Simulation summary

1. ScIr2In in P4/mmm: PBEsol with spin–orbit coupling electron-phonon coupling strength 0.10, share of the total EPC constant due to the three lowest-frequency phonon branches 52 %, T_c 0.00 K, anisotropic T_c 0.00 K, phonon-enhanced Sommerfeld coefficient 1.9 mJ/(K² mol of formula units), N(E_F) for both spins 0.19 per eV per atom
2. PrTbH2Br4 in P-6m2: r2SCAN+rVV10 electron DOS effective mass 7.0 m0, effective DOS N_c (T = 300 K) 4.6e+20 per cm³, CB1–CB2 separation 0.00 eV, effective hole mass 2.5 m0, valence band DOS mass 2.5 m0, hole effective density of states (Nv) at room temperature 1e+20 per cm³
3. Sr2OsH6 in Fm-3m: HSE optical permittivity ε_opt 3.89, refractive index 1.97, birefringence 0.000, sub-bandgap reflectance 0.107, high-frequency polarizability α_∞ 12.9 Å³ per formula unit
4. Hf3Si2 in P4/mbm: HSE near-Fermi-level density of states (DOS, window half-width ≈ 0.2 eV) 0.458 states/eV per atom
5. Na4Li2PSb in Amm2: GGA-PBEsol electron effective mass 0.11 m0
6. LaAsS in Pnma: HSE06 with spin–orbit coupling intrinsic σ/τ along c at room temperature 0.85 ×10¹⁸ per Ω m s, intrinsic σ/τ along c at 600 K 3.9 ×10¹⁸ per Ω m s, intrinsic σ/τ along c at 900 K 7.5 ×10¹⁸ per Ω m s
7. β-lithium gallium oxide: LDA isotropic shear modulus 49.0 GPa, orientation-averaged Young's modulus 126 GPa, ν_iso 0.290, elastic tensor component C11 184 GPa, elastic tensor component C12 78.6 GPa, elastic tensor component C13 63.0 GPa
8. BaAg2SnSe4 in I222, lanthanum-on-barium substitution: HSE (remark: further charges may be stable) (+/-) CTL above the VBM 0.76 eV, (+/-) CTL below the CBM 0.11 eV
9. W5Ag in Cmmm: BEEF-vdW theoretical VBM–CBM gap 0.00 eV
10. EuPd2Si2 in I4/mmm: HSEsol formation energy per atom -0.88 eV per atom
11. In4As3Sb in R3m, -1.5% biaxial strain in the (0001) plane: N12 V/N 29.1 Å³/atom
12. Pb3MgS4 in Pmm2: GGA-PBEsol theoretical VBM–CBM gap 0.23 eV